DFT results

According to r²SCAN+rVV10, tetragonal MgCd₄Se₅ [I4̄] (at T = 300 K) has a lattice thermal conductivity of 4.3 W/(m·K), a lattice thermal conductivity κ_pure of isotopically pure material of 4.3 W/(m·K), a phonon thermal conductivity κph in grains of size 100 nm of 1.8 W/(m·K), a thermal diffusivity α (lattice only) of 3.0 mm²/s, an isochoric heat capacity per unit volume of 1.42 MJ/(m³ K) and an anharmonic linewidth/frequency (heat-capacity-weighted, %) of 2.1.
At the r2SCAN level, monoclinic BeGeAsP [Cc] (at T = 600 K) shows a κL along a of 21 W/(m·K), a lattice thermal conductivity κl in the b direction of 21 W/(m·K) and a κph ∥ c of 22 W/(m·K).
At the r²SCAN+U level, trigonal Sr₃Fe₃TaSi₂O₁₄ [P321] (at T = 300 K) shows a lattice thermal conductivity of 1.3 W/(m·K), a lattice thermal conductivity κ_pure of isotopically pure material of 1.3 W/(m·K), a phonon thermal conductivity κph in grains of size 100 nm of 1.2 W/(m·K), a thermal diffusivity α (lattice only) of 0.56 mm²/s, an isochoric heat capacity per unit volume of 2.28 MJ/(m³ K) and an anharmonic linewidth/frequency (heat-capacity-weighted, %) of 4.2.
According to r2SCAN, CaMgSnO4 [Imma] (at 600 K) has a κL along a of 3.3 W/(m·K), a lattice thermal conductivity κl in the b direction of 5.3 W/(m·K) and a κph ∥ c of 3.4 W/(m·K).
At the r2SCAN level, monoclinic Ga₂Al₂GeO₈ [C2/m] (at T = 600 K) shows a κL along a of 5.9 W/(m·K), a lattice thermal conductivity κl in the b direction of 15 W/(m·K) and a κph ∥ c of 7.6 W/(m·K).
At the r2SCAN level, GaAlS3 [Cc] (at 300 K) shows a lattice thermal conductivity of 8.2 W/(m·K), a lattice thermal conductivity κ_pure of isotopically pure material of 8.2 W/(m·K), a phonon thermal conductivity κph in grains of size 100 nm of 4.1 W/(m·K), a thermal diffusivity α (lattice only) of 5.0 mm²/s, an isochoric heat capacity per unit volume of 1.63 MJ/(m³ K) and an anharmonic linewidth/frequency (heat-capacity-weighted, %) of 0.98.
At the r2SCAN level, CuTaO3F [P-1] (at 300 K) shows a κL along a of 9.9 W/(m·K), a lattice thermal conductivity κl in the b direction of 5.7 W/(m·K) and a κph ∥ c of 8.7 W/(m·K).
According to r2SCAN, tetragonal LiNdTiO₄ [P4/nmm] (at T = 600 K) has a κL along a of 3.7 W/(m·K), a lattice thermal conductivity κl in the b direction of 3.7 W/(m·K) and a κph ∥ c of 2.6 W/(m·K).
At the r2SCAN level, monoclinic Gd₃BiO₃ [C2/m] (at T = 300 K) shows a κL along a of 2.3 W/(m·K), a lattice thermal conductivity κl in the b direction of 3.5 W/(m·K) and a κph ∥ c of 1.8 W/(m·K).
At the r2SCAN level, hexagonal NaNbSe₂ [P6₃/mmc] (at T = 600 K) shows a κL along a of 5.8 W/(m·K), a lattice thermal conductivity κl in the b direction of 5.8 W/(m·K) and a κph ∥ c of 1.9 W/(m·K).
At the r2SCAN level, monoclinic Nd₄Cu₂O₇ [C2/m] (at T = 300 K) shows a lattice thermal conductivity of 2.9 W/(m·K), a lattice thermal conductivity κ_pure of isotopically pure material of 3.0 W/(m·K), a phonon thermal conductivity κph in grains of size 100 nm of 2.4 W/(m·K), a thermal diffusivity α (lattice only) of 1.3 mm²/s, an isochoric heat capacity per unit volume of 2.35 MJ/(m³ K) and an anharmonic linewidth/frequency (heat-capacity-weighted, %) of 5.3.
According to r²SCAN+rVV10, SrCaS2 [P4/nmm] (at 600 K) has a lattice thermal conductivity of 4.7 W/(m·K), a lattice thermal conductivity κ_pure of isotopically pure material of 4.8 W/(m·K), a phonon thermal conductivity κph in grains of size 100 nm of 3.2 W/(m·K), a thermal diffusivity α (lattice only) of 2.9 mm²/s, an isochoric heat capacity per unit volume of 1.62 MJ/(m³ K) and an anharmonic linewidth/frequency (heat-capacity-weighted, %) of 2.8.
According to r²SCAN+rVV10, triclinic ZnIn₂Se₂S₂ [P1] (at T = 600 K) has a lattice thermal conductivity of 2.7 W/(m·K), a lattice thermal conductivity κ_pure of isotopically pure material of 2.8 W/(m·K), a phonon thermal conductivity κph in grains of size 100 nm of 1.8 W/(m·K), a thermal diffusivity α (lattice only) of 1.7 mm²/s, an isochoric heat capacity per unit volume of 1.61 MJ/(m³ K) and an anharmonic linewidth/frequency (heat-capacity-weighted, %) of 3.1.
According to r2SCAN, orthorhombic SrB₄S₇ [Pmn2₁] (at T = 300 K) has a lattice thermal conductivity of 4.5 W/(m·K), a lattice thermal conductivity κ_pure of isotopically pure material of 4.6 W/(m·K), a phonon thermal conductivity κph in grains of size 100 nm of 3.1 W/(m·K), a thermal diffusivity α (lattice only) of 2.3 mm²/s, an isochoric heat capacity per unit volume of 1.90 MJ/(m³ K) and an anharmonic linewidth/frequency (heat-capacity-weighted, %) of 1.1.
According to r²SCAN+rVV10, AlSe [P63mc] (at 300 K) has a lattice thermal conductivity of 24 W/(m·K), a lattice thermal conductivity κ_pure of isotopically pure material of 28 W/(m·K), a phonon thermal conductivity κph in grains of size 100 nm of 11 W/(m·K), a thermal diffusivity α (lattice only) of 16 mm²/s, an isochoric heat capacity per unit volume of 1.48 MJ/(m³ K) and an anharmonic linewidth/frequency (heat-capacity-weighted, %) of 0.61.
At the r²SCAN+U level, monoclinic VSb(PO₄)₂ [P2₁/m] (at T = 300 K) shows a κL along a of 3.1 W/(m·K), a lattice thermal conductivity κl in the b direction of 3.5 W/(m·K) and a κph ∥ c of 3.9 W/(m·K).
At the r2SCAN level, cubic Cu₆SnWSe₈ [F4̄3m] (at T = 600 K) shows a lattice thermal conductivity of 2.6 W/(m·K), a lattice thermal conductivity κ_pure of isotopically pure material of 2.7 W/(m·K), a phonon thermal conductivity κph in grains of size 100 nm of 1.4 W/(m·K), a thermal diffusivity α (lattice only) of 1.5 mm²/s, an isochoric heat capacity per unit volume of 1.82 MJ/(m³ K) and an anharmonic linewidth/frequency (heat-capacity-weighted, %) of 6.2.
At the r2SCAN level, trigonal BiAlTeO₆ [P312] (at T = 300 K) shows a κL along a of 7.4 W/(m·K), a lattice thermal conductivity κl in the b direction of 7.4 W/(m·K) and a κph ∥ c of 5.3 W/(m·K).
At the r²SCAN+U level, orthorhombic FrNiAlF₆ [Imma] (at T = 300 K) shows a lattice thermal conductivity of 2.2 W/(m·K), a lattice thermal conductivity κ_pure of isotopically pure material of 2.3 W/(m·K), a phonon thermal conductivity κph in grains of size 100 nm of 1.9 W/(m·K), a thermal diffusivity α (lattice only) of 0.95 mm²/s, an isochoric heat capacity per unit volume of 2.36 MJ/(m³ K) and an anharmonic linewidth/frequency (heat-capacity-weighted, %) of 2.4.
According to r2SCAN, monoclinic Tm(SO₄)(OH) [P2₁/c] (at T = 300 K) has a lattice thermal conductivity of 1.8 W/(m·K), a lattice thermal conductivity κ_pure of isotopically pure material of 1.9 W/(m·K), a phonon thermal conductivity κph in grains of size 100 nm of 1.5 W/(m·K), a thermal diffusivity α (lattice only) of 0.76 mm²/s, an isochoric heat capacity per unit volume of 2.42 MJ/(m³ K) and an anharmonic linewidth/frequency (heat-capacity-weighted, %) of 2.5.
According to r²SCAN+rVV10, orthorhombic Nb(S₂)(P₂S₆) [Cmce] (at T = 300 K) has a κL along a of 3.6 W/(m·K), a lattice thermal conductivity κl in the b direction of 1.9 W/(m·K) and a κph ∥ c of 0.55 W/(m·K).
According to r2SCAN, cubic CuCo₄AlSe₈ [F4̄3m] (at T = 300 K) has a lattice thermal conductivity of 11 W/(m·K), a lattice thermal conductivity κ_pure of isotopically pure material of 11 W/(m·K), a phonon thermal conductivity κph in grains of size 100 nm of 5.1 W/(m·K), a thermal diffusivity α (lattice only) of 5.4 mm²/s, an isochoric heat capacity per unit volume of 2.08 MJ/(m³ K) and an anharmonic linewidth/frequency (heat-capacity-weighted, %) of 0.66.
According to r²SCAN+U, triclinic NiV₂Te₂O₁₀ [P1̄] (at T = 300 K) has a κL along a of 4.2 W/(m·K), a lattice thermal conductivity κl in the b direction of 5.4 W/(m·K) and a κph ∥ c of 4.1 W/(m·K).
According to r2SCAN, BaCu4TiO(PO4)4 [P4212] (at 600 K) has a lattice thermal conductivity of 1.7 W/(m·K), a lattice thermal conductivity κ_pure of isotopically pure material of 1.8 W/(m·K), a phonon thermal conductivity κph in grains of size 100 nm of 1.6 W/(m·K), a thermal diffusivity α (lattice only) of 0.59 mm²/s, an isochoric heat capacity per unit volume of 2.97 MJ/(m³ K) and an anharmonic linewidth/frequency (heat-capacity-weighted, %) of 3.4.